formula & symmetry & functional & remark & result \\
\hline
TaWCoAl$_6$ & P2, no. 3 & PET-OMat-S (machine-learned potential) & - & volume of the unit cell (9 atoms) 136.5 Å³; volume per atom 15.16 Å³ \\
Ti$_2$Be$_3$Ga & R$\bar{3}$m, no. 166 & r2SCAN meta-GGA & - & unit cell volume (hexagonal axes) 217.3 Å³; number of atoms in the cell 18 \\
NbHfB2 & Amm2 & r2SCAN meta-GGA & - & unit cell volume (8 atoms) 96.80 Å³; volume per atom 12.10 Å³ \\
ordered AlSb$_{0.25}$P$_{0.75}$ & P$\bar{4}$3m, no. 215 & PET-OMAD-S (machine-learned potential) & - & volume of the unit cell 179.1 Å³; number of atoms in the cell 8 \\
ScFeC & Cmmm, no. 65 & r2SCAN meta-GGA & - & unit-cell volume (12 atoms) 153.1 Å³ \\
TaGeSb & P4/nmm & r2SCAN meta-GGA & - & volume of the conventional unit cell 114.4 Å³; number of formula units Z 2 \\
CuAgCdSiSe2Te2 & Aem2 & DFT (PBEsol) & - & conventional cell volume (Z = 4) 834.7 Å³ \\
Ni$_4$CuSe$_8$ & F$\bar{4}$3m, no. 216 & DFT (PBEsol) & - & unit cell volume 963.5 Å³; number of atoms in the cell 52 \\
La$_2$AgIn$_3$ & Cm, no. 8 & HSE06 hybrid DFT & - & unit cell volume 329.5 Å³; number of atoms in the cell 12; volume per atom 27.46 Å³ \\
Hg$_2$OF$_2$ & Cmcm, no. 63 & r2SCAN meta-GGA & - & conventional cell volume (Z = 4) 288.8 Å³ \\
CSi3 & P3m1 & Tersoff (force field) & - & unit cell volume 57.82 Å³; number of atoms in the cell 4 \\
B1 PbS & - & DFT (PBEsol) & - & unit cell volume 205.7 Å³; number of formula units Z 4 \\
In$_2$TeS & R$\bar{3}$m, no. 166 & PET-OMat-S (machine-learned potential) & - & cell volume (hexagonal axes) 323.4 Å³; number of formula units Z 3; volume per atom 26.95 Å³ \\
BaSrPtGe & R3m, no. 160 & DFT (PBEsol) & - & conventional cell volume (hexagonal axes) 419.2 Å³; number of atoms in the cell 12 \\
Sc4Ru3Ga & R-3m & r2SCAN meta-GGA & - & unit-cell volume (hexagonal axes, 24 atoms) 402.7 Å³ \\
CeLaTa$_2$Se$_2$ & P4mm, no. 99 & MS2 & - & unit cell volume 151.9 Å³; number of formula units Z 1 \\
Pb$_3$ZrTi$_2$O$_9$ & P4mm, no. 99 & DFT (PBEsol) & doubtful: it relaxed to a cell whose proportions differ from the given one's by over 8% & cell volume 196.0 Å³; number of formula units Z 1 \\
Ga$_2$AlBP$_4$ & R3m, no. 160 & GFN1-xTB (tight binding) & - & unit cell volume (hexagonal axes, Z = 3) 471.4 Å³ \\
InBNP & P$\bar{6}$m2, no. 187 & r2SCAN+rVV10 & doubtful: it relaxed to a cell whose proportions differ from the given one's by over 8% & unit cell volume 72.54 Å³; number of formula units Z 1; volume per atom 18.14 Å³ \\
Zr$_3$Si$_2$ & P4/mbm, no. 127 & DFT (PBEsol) & - & unit cell volume 181.7 Å³; number of atoms in the cell 10 \\
ZrSnW$_2$N$_6$ & P4/mmm, no. 123 & r2SCAN+rVV10 & - & unit-cell volume 140.6 Å³; number of atoms in the cell 10; volume per atom 14.06 Å³ \\
CsH2PO4 & P21/m & r2SCAN meta-GGA & - & unit-cell volume 232.3 Å³; number of atoms in the cell 16 \\
AgMnSe2 & P3m1 & r2SCAN meta-GGA & - & cell volume (Z = 1) 86.96 Å³; volume per atom 21.74 Å³ \\
Ag$_5$Li$_3$ & P4/mmm, no. 123 & DFT (PBEsol) & - & cell volume V (Z = 1) 136.4 Å³ \\
Li$_2$Sr$_4$Ca$_7$Si$_4$S$_{14}$ & P$\bar{3}$m1, no. 164 & r2SCAN+rVV10 & - & unit cell volume 714.6 Å³; number of atoms in the cell 31; volume per atom 23.05 Å³ \\
GdTaN$_2$ & P6$_3$/mmc, no. 194 & r2SCAN meta-GGA & - & unit cell volume (Z = 2) 98.56 Å³ \\
InAsS$_4$ & I$\bar{4}$, no. 82 & r2SCAN meta-GGA & - & volume of the unit cell 316.0 Å³; number of formula units Z 2; volume per atom 26.33 Å³ \\
CaNd$_6$N$_7$ & R$\bar{3}$, no. 148 & r2SCAN meta-GGA & - & unit cell volume (hexagonal axes) 711.5 Å³; number of atoms in the cell 42 \\
MgGeO$_2$ & P4/nmm, no. 129 & rVV10 & - & volume of the unit cell (8 atoms) 111.5 Å³; volume per atom 13.94 Å³ \\
AcNi$_2$Si$_2$ & C2/c, no. 15 & r2SCAN meta-GGA & - & volume of the unit cell (20 atoms) 348.4 Å³; volume per atom 17.42 Å³ \\
HfPt$_7$ & Fmmm, no. 69 & r2SCAN meta-GGA & - & unit cell volume (Z = 4) 503.9 Å³ \\
La$_2$ScMg$_3$ & P4/mmm, no. 123 & r2SCAN meta-GGA & - & cell volume 171.5 Å³; number of atoms in the cell 6 \\